Simulation summary

Calculations on Rb2U2ZrSe6 (C2/m, no. 12) with r2SCAN+rVV10 yield an average QTAIM atomic volume of Rb of 29.1 Å^3, an average QTAIM atomic volume of U of 22.1 Å^3, an average QTAIM atomic volume of Zr of 14.3 Å^3 and an average QTAIM atomic volume of Se of 37.3 Å^3.

With DFT (r2SCAN), we obtain for Tl (Im-3m, no. 229) an average QTAIM atomic volume of Tl of 30.1 Å^3.

Calculations on Ba3Pd2Sb4 (C2/m, no. 12) with r2SCAN+rVV10 yield an average QTAIM atomic volume of Ba of 28.3 Å^3, an average QTAIM atomic volume of Pd of 27.2 Å^3 and an average QTAIM atomic volume of Sb of 35.4 Å^3.

Calculations on Y4TeSe2S (P2/m) with DFT (r2SCAN) yield an average QTAIM atomic volume of Y of 16.4 Å^3, an average QTAIM atomic volume of Te of 38.4 Å^3, an average QTAIM atomic volume of Se of 32.6 Å^3 and an average QTAIM atomic volume of S of 28.4 Å^3.

Calculations on Cs2KFeCl6 (Fm-3m, no. 225) with r2SCAN+U+rVV10 yield an average QTAIM atomic volume of Cs of 39.2 Å^3, an average QTAIM atomic volume of K of 18.8 Å^3, an average QTAIM atomic volume of Fe of 9.0 Å^3 and an average QTAIM atomic volume of Cl of 32.4 Å^3.

Calculations on ZnPdF5 (C2/c, no. 15) with DFT (r2SCAN) yield an average QTAIM atomic volume of Zn of 9.9 Å^3, an average QTAIM atomic volume of Pd of 12.8 Å^3 and an average QTAIM atomic volume of F of 14.6 Å^3.

With DFT (r2SCAN), we obtain for Sr2La4Mg2RuO12 (P4/nmm) an average QTAIM atomic volume of Sr of 16.1 Å^3, an average QTAIM atomic volume of La of 18.3 Å^3, an average QTAIM atomic volume of Mg of 4.1 Å^3, an average QTAIM atomic volume of Ru of 10.2 Å^3 and an average QTAIM atomic volume of O of 13.5 Å^3.

Calculations on LiInSnCl6 (P-31c, no. 163) with r2SCAN+rVV10 yield an average QTAIM atomic volume of Li of 3.6 Å^3, an average QTAIM atomic volume of In of 13.6 Å^3, an average QTAIM atomic volume of Sn of 22.3 Å^3 and an average QTAIM atomic volume of Cl of 30.5 Å^3.

Calculations on La2Th5O13 (R3m, no. 160) with DFT (r2SCAN) yield an average QTAIM atomic volume of La of 20.6 Å^3, an average QTAIM atomic volume of Th of 17.2 Å^3 and an average QTAIM atomic volume of O of 14.2 Å^3.

With r2SCAN+U, we obtain for RbPb2CeCl8 (P2/m) an average QTAIM atomic volume of Rb of 27.8 Å^3, an average QTAIM atomic volume of Pb of 25.6 Å^3, an average QTAIM atomic volume of Ce of 20.4 Å^3 and an average QTAIM atomic volume of Cl of 36.5 Å^3.

Calculations on NbVW14 (Cmmm, no. 65) with DFT (r2SCAN) yield an average QTAIM atomic volume of Nb of 13.3 Å^3, an average QTAIM atomic volume of V of 10.4 Å^3 and an average QTAIM atomic volume of W of 16.4 Å^3.

Calculations on UI4Br (P-1, no. 2) with r2SCAN+rVV10 yield an average QTAIM atomic volume of U of 20.4 Å^3, an average QTAIM atomic volume of I of 47.6 Å^3 and an average QTAIM atomic volume of Br of 40.5 Å^3.

With r2SCAN+U, we obtain for Cu2CoGaO4 (P-3m1, no. 164) an average QTAIM atomic volume of Cu of 13.6 Å^3, an average QTAIM atomic volume of Co of 7.4 Å^3, an average QTAIM atomic volume of Ga of 6.7 Å^3 and an average QTAIM atomic volume of O of 10.4 Å^3.

With DFT (r2SCAN), we obtain for Ba2AlTeO6 (R-3m) an average QTAIM atomic volume of Ba of 22.7 Å^3, an average QTAIM atomic volume of Al of 3.4 Å^3, an average QTAIM atomic volume of Te of 10.5 Å^3 and an average QTAIM atomic volume of O of 13.8 Å^3.

With DFT (r2SCAN), we obtain for Sc5MgAl6 (Immm) an average QTAIM atomic volume of Sc of 12.6 Å^3, an average QTAIM atomic volume of Mg of 6.4 Å^3 and an average QTAIM atomic volume of Al of 26.5 Å^3.

With r2SCAN+rVV10, we obtain for Rb2BaSrBr6 (P21/c) an average QTAIM atomic volume of Rb of 30.0 Å^3, an average QTAIM atomic volume of Ba of 28.1 Å^3, an average QTAIM atomic volume of Sr of 19.3 Å^3 and an average QTAIM atomic volume of Br of 46.9 Å^3.

Calculations on CaNiIn4 (Pmma) with DFT (r2SCAN) yield an average QTAIM atomic volume of Ca of 15.4 Å^3, an average QTAIM atomic volume of Ni of 16.9 Å^3 and an average QTAIM atomic volume of In of 25.6 Å^3.

With DFT (r2SCAN), we obtain for La2Rh3IrGe4 (P-4m2, no. 115) an average QTAIM atomic volume of La of 21.1 Å^3, an average QTAIM atomic volume of Rh of 18.6 Å^3, an average QTAIM atomic volume of Ir of 21.2 Å^3 and an average QTAIM atomic volume of Ge of 16.9 Å^3.

Calculations on Li2BeSiO4 (Pc) with DFT (r2SCAN) yield an average QTAIM atomic volume of Li of 3.0 Å^3, an average QTAIM atomic volume of Be of 1.4 Å^3, an average QTAIM atomic volume of Si of 2.8 Å^3 and an average QTAIM atomic volume of O of 15.1 Å^3.

With DFT (r2SCAN), we obtain for K2CaMgH6 (Fm-3m, no. 225) an average QTAIM atomic volume of K of 20.9 Å^3, an average QTAIM atomic volume of Ca of 14.1 Å^3, an average QTAIM atomic volume of Mg of 6.0 Å^3 and an average QTAIM atomic volume of H of 14.6 Å^3.

With DFT (r2SCAN), we obtain for Ru3Ir5 (Pmm2, no. 25) an average QTAIM atomic volume of Ru of 13.1 Å^3 and an average QTAIM atomic volume of Ir of 14.5 Å^3.

Calculations on C11H16N2O3 (P-1, no. 2) with r2SCAN+rVV10 yield an average QTAIM atomic volume of C of 8.4 Å^3, an average QTAIM atomic volume of H of 6.0 Å^3, an average QTAIM atomic volume of O of 15.8 Å^3 and an average QTAIM atomic volume of N of 10.1 Å^3.

Calculations on LaCdB5O10 (P21/c) with DFT (r2SCAN) yield an average QTAIM atomic volume of La of 17.7 Å^3, an average QTAIM atomic volume of Cd of 14.1 Å^3, an average QTAIM atomic volume of B of 1.3 Å^3 and an average QTAIM atomic volume of O of 12.9 Å^3.

With DFT (r2SCAN), we obtain for Y6Fe2Bi (Immm, no. 71) an average QTAIM atomic volume of Y of 22.7 Å^3, an average QTAIM atomic volume of Fe of 29.8 Å^3 and an average QTAIM atomic volume of Bi of 47.6 Å^3.